compound; symmetry; functional; remark; result
LiCo3Al2O8; R3m; PBE+U; -; "volume of the unit cell (hexagonal axes) 384.7 Å³; number of formula units Z 3; volume per atom 9.160 Å³"
In4Al2P3Sb3; P3m1; AM05; -; volume of the unit cell (Z = 1) 339.3 Å³
DyPaO4; Fd-3m; DFT-r2SCAN; -; "volume of the unit cell 1243 Å³; number of atoms in the cell 96"
Al2HfTe5; C2/m; r²SCAN+rVV10; -; "volume of the unit cell 1043 Å³; number of atoms in the cell 32; volume per atom 32.58 Å³"
Ti4IrRh; P4/mmm; r²SCAN-L; -; volume of the unit cell (Z = 1) 92.13 Å³
PbSnF2Br2; P4mm; PET-MAD-S 1.6 (machine-learned potential); -; volume of the unit cell (Z = 1) 132.3 Å³
zinc-blende gallium antimonide; -; PET-OMAD-S (machine-learned potential); -; "volume of the unit cell 228.1 Å³; number of atoms in the cell 8; volume per atom 28.51 Å³"
Mg6CdZnS8; P4/mmm; DFT-r2SCAN; -; "volume of the unit cell 285.6 Å³; number of formula units Z 1"
ScCoC2; P4/nmm; OFR2; -; "volume of the unit cell (Z = 2) 79.67 Å³; volume per atom 9.959 Å³"
Cd3ZnO4; C2/m; MACE-MPA-0+D3(BJ) (machine-learned potential); -; "volume of the unit cell 198.0 Å³; number of formula units Z 2"
BaPbSe2; P2_1/c; HSEsol; -; volume of the unit cell (Z = 4) 531.0 Å³
Ca2PtRhO6; C2/m; DFT-r2SCAN; -; "volume of the unit cell 225.0 Å³; number of formula units Z 2"
Eu2GeN2O2; P-3m1; SevenNet-0 (machine-learned potential); -; "volume of the unit cell (7 atoms) 117.0 Å³; volume per atom 16.72 Å³"
InGaPSb; P3m1; WC; -; volume of the unit cell (4 atoms) 108.0 Å³
BaPd2Ge; R-3m; DFT-PBEsol; -; volume of the unit cell (hexagonal axes, 12 atoms) 272.8 Å³
MnGaGe; P4/nmm; CHGNet 0.3.0 (machine-learned potential); doubtful: it relaxed to a cell whose proportions differ from the given one's by over 8%; "volume of the unit cell (Z = 2) 93.62 Å³; volume per atom 15.60 Å³"
SnS2O6F2; P2_1/c; PBE0; -; volume of the unit cell (Z = 4) 725.6 Å³
Mn2Pd; Immm; DFT-r2SCAN; -; volume of the unit cell (Z = 2) 88.44 Å³
CdGa2Po4; I-4; r²SCAN+rVV10; -; "volume of the unit cell 484.8 Å³; number of atoms in the cell 14; volume per atom 34.63 Å³"
NaMgBO3; C2/c; DFT-r2SCAN; -; volume of the unit cell (24 atoms) 237.6 Å³
Cu2GaAlTe2Se2; C2; DFT-r2SCAN; -; "volume of the unit cell (16 atoms) 392.0 Å³; volume per atom 24.50 Å³"
Ca2HgAs2; I4/mmm; DFT-r2SCAN; -; volume of the unit cell (Z = 2) 295.3 Å³
ReCo2Al3Ge2; P-1; DFT-r2SCAN; -; "volume of the unit cell 221.4 Å³; number of atoms in the cell 16"
HfIrGa5; P4/mmm; DFT-r2SCAN; -; volume of the unit cell (Z = 1) 118.0 Å³
BSnN2Cl; I-4m2; vdW-DF-cx; -; volume of the unit cell (Z = 2) 138.1 Å³
AgRu3; Pm-3m; PBE+D3(BJ); -; volume of the unit cell (Z = 1) 57.14 Å³
Ba3HfZr2O9; Cmmm; DFT-PBE; -; "volume of the unit cell 452.3 Å³; number of atoms in the cell 30"
Mo4VN4; I4/m; DFT-r2SCAN; -; "volume of the unit cell 186.7 Å³; number of atoms in the cell 18"
MnPd2F6; R3; DFT-HSE06; -; "volume of the unit cell (hexagonal axes, Z = 3) 407.4 Å³; volume per atom 15.09 Å³"
ScSbTe; P4/nmm; r²SCAN+SOC; -; "volume of the unit cell 153.3 Å³; number of atoms in the cell 6; volume per atom 25.55 Å³"
Ti2Ge; P6_3/mmc; MACE-MPA-0 (machine-learned potential); -; "volume of the unit cell 94.88 Å³; number of atoms in the cell 6"
Mg2ZrTiO6; R3; SG4; -; "volume of the unit cell (hexagonal axes) 323.0 Å³; number of formula units Z 3"